Simulation summary

When IrRuCo [Cmcm] is calculated with r²SCAN, the energy above hull is 86 meV/atom, the cohesive energy is 6.00 eV/atom, the states at Fermi level is 1.05 per eV per atom, the unenhanced Sommerfeld coefficient is 7.41 mJ/(mol K²), the density is 15.02 g/cm³ and the formation energy with spin-orbit coupling is 0.041 eV/atom.

When AgCoY₄ [C2/c] is calculated with PBEsol+DMFT, the electronic heat capacity coefficient γ is 13.086 mJ/(mol K²).

When RhIrBaO₆ [P312] is calculated with PBEsol+DMFT, the electronic heat capacity coefficient γ is 8.127 mJ/(mol K²).

When CuZn2(PO4)2 [P-1] is calculated with r²SCAN, the isochoric heat capacity (50 K) is 32 J/(mol K), the isochoric heat capacity (100 K) is 92 J/(mol K), the isochoric heat capacity (200 K) is 170 J/(mol K), the isochoric heat capacity (298 K) is 218 J/(mol K), the isochoric heat capacity (600 K) is 283 J/(mol K) and the isochoric heat capacity (1000 K) is 308 J/(mol K).

We ran PBEsol+DMFT on Mo2Si [I4/mcm] and found that its electronic heat capacity coefficient γ is 5.568 mJ/(mol K²).

When AuRhLa₂C [P4/mmm] is calculated with r²SCAN, the energy above hull is 67 meV/atom, the cohesive energy is 5.50 eV/atom, the states at Fermi level is 0.41 per eV per atom, the unenhanced Sommerfeld coefficient is 4.75 mJ/(mol K²), the density is 8.82 g/cm³ and the formation energy with spin-orbit coupling is -0.638 eV/atom.

When MgPdPt [P63/mmc] is calculated with r²SCAN, the energy above hull is 57 meV/atom, the cohesive energy is 4.43 eV/atom, the states at Fermi level is 0.56 per eV per atom, the unenhanced Sommerfeld coefficient is 3.96 mJ/(mol K²), the density is 11.75 g/cm³ and the formation energy with spin-orbit coupling is -0.578 eV/atom.

We ran r²SCAN on Co₄NiS₈ [F4̄3m] and found that its vibrational entropy (50 K) is 17 J/(mol K), its vibrational entropy (100 K) is 73 J/(mol K), its vibrational entropy (200 K) is 207 J/(mol K), its vibrational entropy (298 K) is 313 J/(mol K), its vibrational entropy (600 K) is 525 J/(mol K) and its vibrational entropy (1000 K) is 686 J/(mol K).